Simulation summary

## tetragonal Ni₃RuLa₂Si₄ in P4̄m2, neutral silicon on the nickel site (4-fold site), simulation box of 30 atoms
r²SCAN results
density of states within about 0.4 eV of the Fermi level: 0.486 states/eV per atom

## La2RhPtIn4 in Amm2
r²SCAN results
states at Fermi level with spin-orbit coupling: 0.55 per eV per atom

## CuNiCr4Se8 in F-43m, (111) surface, ending in Cu over 4 Se and, on the other side, ending in Cr over Ni
r²SCAN results
mean surface energy: 0.85 J/m²
mean tensile surface stress averaged over directions: -0.1 N/m

## orthorhombic GeSb₂Te₄ in Pbam
r²SCAN+rVV10 results
energy above hull: 83 meV/atom
cohesive energy: 2.84 eV/atom
density: 5.88 g/cm³
formation energy with spin-orbit coupling: -0.025 eV/atom
expt.: GeSb2Te4 (phase not stated): formation enthalpy -92 kJ/mol; GeSb2Te4 (stable, layered, R-3m): density 6.467 g/cm³ (calculated from lattice parameters)

## tetragonal IrRhTi₂ in P4/mmm
r²SCAN results
remark: metallic, and in good metals electrons carry most of the heat
bulk over shear modulus: 3.04
longitudinal sound speed: 5.44 km/s
transverse sound speed: 2.60 km/s
mean sound speed: 2.93 km/s
Debye temperature: 355 K
minimum lattice thermal conductivity: 0.98 W/(m K)

## La2MnIn8 in P4/mmm
r²SCAN results
bulk modulus: 54 GPa

## Ba2MgCdZn2Se6 in C2/m, +0.8% biaxial strain in the (010) plane
PBEsol results
lowest optical phonon at the zone centre (negative if imaginary): 36.60 cm⁻¹
mean electronic relative permittivity: 7.027
long-wavelength refractive index (mean over directions): 2.651

## orthorhombic TiGeO₄ in Cmmm
r²SCAN results
volume: 9.9 Å³ per atom

## triclinic MoNiCa₂O₆ in P1̄
r²SCAN+U results
net moment: 0.00 μB per atom

## non-crystalline Ge₁₀Sb₂₅Se₅₅S₁₀ (at.%)
r²SCAN+rVV10 results
remark: a learned potential made the glass; this method failed its lab check; its conductivities tend to be low
Allen-Feldman thermal conductivity at 300 K: 0.153 W/(m K)
thermal diffusivity at 300 K: 0.116 mm²/s

## rhombohedral CsF₃ in R3̄m
r²SCAN shifted to the HSE06 gap results
refractive index at 589 nm (across c): 1.43
refractive index at 589 nm (along c): 2.60

## Pb2RuF8 in C2/m
r²SCAN results
Curie Weiss temperature: -3.1 K

## hexagonal KGe₃SbO₉ in P6̄c2
r²SCAN results
volume: 15.1 Å³ per atom

## La2GaSbO7 in Imma, at 600 K
r²SCAN results
frequency below which heat is carried in 100 nm grains (50%): 77 cm-1
frequency below which heat is carried in 100 nm grains (90%): 310 cm-1

## monoclinic AlGa₇P₂Sb₆ in Cm, tin dopant on a gallium site (site 4 of 7), 1 out of 21
r²SCAN results
remark: doubtful: the moment doesn't fit the electron count, so bands are partly filled on this k-mesh
calculated gap between filled and empty levels: 0.000 eV

## rhombohedral InCu₉Mg₂ in R3̄m
r²SCAN results
mean Bader charge (Mg): 1.57 e
mean Bader charge (Cu): -0.40 e
mean Bader charge (In): 0.48 e

## orthorhombic Bi₄AlGaCs₄ in Pnma
r²SCAN results
density: 5.27 g/cm³
energy above competing phases: -1 meV/atom
cohesive energy: 2.30 eV/atom

## perovskite ZnKF₃, electron carriers
r²SCAN + SOC results
Seebeck coefficient at 600 K (doping 1e+18 per cm³): -484 μV/K
Seebeck coefficient at 600 K (doping 1e+19 per cm³): -289 μV/K
Seebeck coefficient at 600 K (doping 1e+20 per cm³): -117 μV/K

## tetragonal MoNb₄Ta₃ in P4/mmm
r²SCAN results
width of hyperbolic range: 0.00 eV
mean interband ε2 from 800 to 2500 nm: 17

## tetragonal GaB₂N₂P in I4̄m2
HSE06 results
calculated band gap: 1.93 eV

## monoclinic PtZr₂Ge₂ in C2/m
r²SCAN results
remark: metallic, and in good metals electrons carry most of the heat
bulk over shear modulus: 2.25
longitudinal sound speed: 5.09 km/s
transverse sound speed: 2.69 km/s
mean sound speed: 3.01 km/s
Debye temperature: 341 K
minimum lattice thermal conductivity: 0.84 W/(m K)

## tetragonal Sn₄CuIr₃La₂ in P4̄m2
r²SCAN results
states at the Fermi level: 0.58 per eV per atom

## Ca4Mg3In in R-3m
r²SCAN results
shear modulus: 16.7 GPa
Young's modulus: 42.0 GPa
Poisson ratio: 0.26
density: 2.39 g/cm³
hydrostatic bulk modulus: 29.2 GPa
universal anisotropy index: 3.9

## monoclinic TaOI₂ in C2/m, at T = 300 K
r²SCAN+rVV10 results
cubic forces at classical thermal displacements percent of harmonic: 17
four phonon percent of heat carrying phonons scattering: 12
tunnelling percent of conductivity: 1

## InAl11O17 in P63/mmc, electrons
r²SCAN + SOC results
Seebeck coefficient at 300 K (doping 1e+18 per cm³): -658 μV/K
Seebeck coefficient at 300 K (doping 1e+19 per cm³): -460 μV/K
Seebeck coefficient at 300 K (doping 1e+20 per cm³): -262 μV/K
Seebeck coefficient at 300 K (doping 1e+21 per cm³): -72 μV/K

## Mg8RuSn2 in Immm
r²SCAN results
mean Bader charge (Mg): 1.43 e
mean Bader charge (Ru): -5.78 e
mean Bader charge (Sn): -2.85 e

## tetragonal Be₅SiP₂ in I4̄m2
r²SCAN+rVV10 results
bulk modulus: 97 GPa

## K3Tm(PO4)2 in P21/m
r²SCAN results
remark: 4f levels left out
energy above hull: 0.0 meV/atom
density: 4.14 g/cm³

## hexagonal VInSe₂ in P6̄m2
MACE-MPA-0 (machine-learned potential) results
volume: 22.7 Å³ per atom

## orthorhombic Be₂CdSTe₂ in C222
HISS results
volume: 21.1 Å³ per atom

## Ra2ZnF6 in I4/mmm
r²SCAN results
energy of formation: -3.61 eV per atom

## Pm-3m Na3OCl(110) on Pnma La2TiO5(001)
r²SCAN+rVV10 results
work of separation: 1.36 J/m²
shortest distance across: 1.82 Å
interface dipole: -1.23 eV